CsMnOsO6 in P-31m
functional: DFT-PBEsol
conventional cell volume: 292.8 Å³
number of atoms in the cell: 18

Hf6Zn5Al in Immm
functional: DFT (r2SCAN)
conventional cell volume: 427.7 Å³
number of atoms in the cell: 24

Zn2SeTe in P-4m2
functional: AM05
conventional cell volume: 101.0 Å³
number of atoms in the cell: 4

FePdNi in I4mm
functional: hybrid DFT (HSE06)
conventional cell volume (6 atoms): 78.01 Å³
volume per atom: 13.00 Å³

Zr4NbC4 in I4/m
functional: DFT (r2SCAN)
conventional cell volume: 253.8 Å³
number of formula units Z: 2

Tl2MnGeTe4 in I-42m
functional: hybrid DFT (HSE06)
conventional cell volume (16 atoms): 517.0 Å³

In3GaP4 in R3m
functional: PET-OMat-S (machine-learned potential)
conventional cell volume (hexagonal axes): 601.1 Å³
number of atoms in the cell: 24

LaPtP in P-6m2
functional: DFT (r2SCAN)
conventional cell volume: 63.69 Å³
number of formula units Z: 1

zinc-blende aluminum phosphide in F-43m
functional: optB86b-vdW
conventional cell volume: 165.4 Å³
number of atoms in the cell: 8
volume per atom: 20.67 Å³

Cu2MgSnTe4 in I-4
functional: r2SCAN+rVV10
conventional cell volume: 471.7 Å³
number of atoms in the cell: 16
volume per atom: 29.48 Å³

Y2PtSe4 in P42/mnm
functional: r2SCAN+rVV10
conventional cell volume: 369.3 Å³
number of formula units Z: 2

V2Au in C2/m
functional: DFT (r2SCAN)
conventional cell volume: 178.1 Å³
number of formula units Z: 4

rock-salt zinc telluride in Fm-3m
functional: MACE-MPA-0 (machine-learned potential)
conventional cell volume: 191.2 Å³
number of atoms in the cell: 8

Cs3VO3S in P21/m
functional: r2SCAN+rVV10
conventional cell volume: 403.7 Å³
number of formula units Z: 2
volume per atom: 25.23 Å³

GeSc2S4 in I-4m2
functional: PET-OMat-S (machine-learned potential)
conventional cell volume (Z = 2): 292.8 Å³
volume per atom: 20.91 Å³

Cs3NiO2(O2)2 in P1
functional: r2SCAN+U
conventional cell volume (Z = 2): 463.0 Å³

Hf3TaSe7Te in P3m1
functional: rev-vdW-DF2
conventional cell volume (Z = 1): 295.8 Å³

Tl4GaCl5 in I4
functional: DFT-PBE
conventional cell volume (20 atoms): 678.6 Å³
volume per atom: 33.93 Å³

HfBeGa in P63/mmc
functional: DFT (r2SCAN)
conventional cell volume: 88.68 Å³
number of formula units Z: 2

LiRhH3 in P63/mmc
functional: DFT (r2SCAN)
conventional cell volume: 170.2 Å³
number of atoms in the cell: 20

In2PSb in P-4m2
functional: revTPSS
conventional cell volume: 121.0 Å³
number of formula units Z: 1

Au4Ge in P4/nbm
functional: HSEsol
conventional cell volume (Z = 2): 179.0 Å³
volume per atom: 17.90 Å³

CoPdCuSn in P3m1
functional: DFT (r2SCAN)
conventional cell volume (4 atoms): 64.57 Å³

Ir2SnGeTe8 in P-1
functional: DFT (r2SCAN)
conventional cell volume (12 atoms): 331.1 Å³

diamond-cubic germanium
functional: GFN1-xTB (tight binding)
conventional cell volume (8 atoms): 195.1 Å³
volume per atom: 24.38 Å³

Ag2AuSbTe4 in I-42m
functional: DFT (r2SCAN)
conventional cell volume (Z = 2): 524.8 Å³

TiZrSnS2Se4 in Cm
functional: rVV10
conventional cell volume (18 atoms): 441.7 Å³

GeSiN2O in P21
functional: PET-OMat-S (machine-learned potential)
conventional cell volume (Z = 2): 131.7 Å³

VWIr2 in Cmmm
functional: SevenNet-0 (machine-learned potential)
conventional cell volume: 117.7 Å³
number of formula units Z: 2

Ca3BN3 in P4/mmm
functional: r2SCAN+rVV10
conventional cell volume (Z = 1): 101.0 Å³
volume per atom: 14.43 Å³

Zn5STe4 in I-4
functional: hybrid DFT (HSE06)
conventional cell volume: 539.0 Å³
number of atoms in the cell: 20

Ba2BiInS5 in Cmc21
functional: hybrid DFT (HSE06)
conventional cell volume: 995.1 Å³
number of atoms in the cell: 36